{"formula": "tetragonal Ag2Gd", "sg": "I4/mmm", "xc": "revPBE", "volume of the conventional unit cell (6 atoms) [Å³]": 138.4}